Calculated properties

According to r²SCAN, tetragonal Mn₂Co₂RhIrAl₂ [P4̄m2, no. 115] has a magnitude of the spin contribution to the manganese magnetic moment in the presence of SOC of 3.24 μ_B, a magnitude of the spin contribution to the cobalt magnetic moment in the presence of SOC of 1.17 μ_B, a magnitude of the spin contribution to the rhodium magnetic moment in the presence of SOC of 0.24 μ_B and a net spin moment with SOC of 8.48 μB per formula unit.